Calculated properties

Q: What does DFT-PBEsol give for Ti2VSi6 in C222?
A: The conventional cell volume is 239.9 Å³ and the number of formula units Z is 2.

Q: What does PET-OMat-S (machine-learned potential) give for Al4As4MgSe in R3m?
A: The conventional cell volume (hexagonal axes) is 725.3 Å³ and the number of atoms in the cell is 30.

Task: estimate the r²SCAN+rVV10 result for AgCsHgSe2 in Cmme.
Answer: conventional cell volume 571.6 Å³ and number of formula units Z 4

Task: estimate the DFT-r2SCAN result for GaIn3N4 in R-3m.
Answer: conventional cell volume (hexagonal axes) 284.5 Å³ and number of formula units Z 3

Q: What does r²SCAN+rVV10 give for Al3Ba3Ga2 in P6_3/mmc?
A: The conventional cell volume is 443.5 Å³ and the number of formula units Z is 2.

Task: estimate the DFT-r2SCAN result for TlTaO3 in Fd-3m.
Answer: conventional cell volume 1213 Å³, number of formula units Z 16 and volume per atom 15.16 Å³

Task: estimate the r²SCAN+rVV10 result for HS2Sc in Cmc2_1.
Answer: conventional cell volume 315.4 Å³ and number of formula units Z 4

Q: What does r²SCAN+D4 give for Al4SbSiTe3 in C2/m?
A: The conventional cell volume (Z = 8) is 2146 Å³.

Task: estimate the PET-MAD-S 1.6+D3(BJ) (machine-learned potential) result for C2H5F6N2Sb in P21/c.
Answer: conventional cell volume (64 atoms) 697.7 Å³ and volume per atom 10.90 Å³

Task: estimate the PET-OMat-S (machine-learned potential) result for GaInP2 in Pmn2_1.
Answer: conventional cell volume 188.0 Å³ and number of formula units Z 2

Task: estimate the r²SCAN+rVV10 result for BaAu2SiSe4 in I222.
Answer: conventional cell volume 431.4 Å³ and number of atoms in the cell 16

Q: What does HSE06+D3(BJ) give for Al2STe in C2/m?
A: The conventional cell volume is 404.2 Å³, the number of atoms in the cell is 16 and the volume per atom is 25.26 Å³.